BiFe(SeO3)3 (P212121) was studied in r²SCAN+U, where its K_0 equals 45 GPa. Within r²SCAN+rVV10, C24H38Cu4I6N4O4 (P-1, no. 2) is found to have a K_0 of 13 GPa. Within DFT-HSE06, potassium hexabromorhenate(IV) (C2/m, no. 12) is found to have a calculated minimum direct band gap of 2.77 eV. CeIr2 (Fd-3m) was studied in vdW-DF-cx, where its site-resolved spin magnetic moment of Ce equals 0.00 μ_B. Within DFT-r2SCAN, Cr2Rh3Ir3 (P-6m2, no. 187) is found to have a Cr-projected spin moment magnitude from a calculation with spin-orbit coupling of 2.30 μ_B, a Rh-projected spin moment magnitude from a calculation with spin-orbit coupling of 0.20 μ_B, an Ir-projected spin moment magnitude from a calculation with spin-orbit coupling of 0.17 μ_B and a net spin moment μ_S from a spin-orbit calculation of 1.29 μB per formula unit. Within r²SCAN+U, SrNiTi(PO4)3 (R3, no. 146) is found to have a K_0 of 52 GPa. A sheet of Bi2STeI2 (Pm) (1 layer) was studied in PET-OMat-S+D3(BJ) (machine-learned potential), where its energy of cleavage equals 0.2 J m-2. β-magnesium arsenide (P-3m1, no. 164) was studied in DFT-r2SCAN, where its effective hole mass parallel to the ab plane equals 1.4 m_0 and its hole effective mass along c equals 0.13 m_0. Sr2Pd3Ga4Si (P-4m2) was studied in DFT-r2SCAN, where its ρλ figure of merit along the worst transport axis equals 55.3 ×10⁻¹⁶ Ω m². Mo2TiSe6 (P-31m) was studied in rev-vdW-DF2, where its D(E) averaged from about 0.2 eV below to about 0.2 eV above E_F equals 0.484 states/eV per atom. Within DFT-r2SCAN, the Pd/InP(110) contact is found to have an interfacial energy of -1.95 J m-2. Within PBE0, the nitrogen–nitrogen complex (N(O)–N(O)) in A-type lanthana (remark: the host may rearrange around N_O–N_O(+8); N_O–N_O(+8) may not be converged; N_O(+4) may not be converged; a level of N_O–N_O may be missing) is found to have an E_b (N(O) (q = +4) + N(O) (q = +4) → (N(O)-N(O)) (q = +8), > 0 is attractive) of -0.84 eV.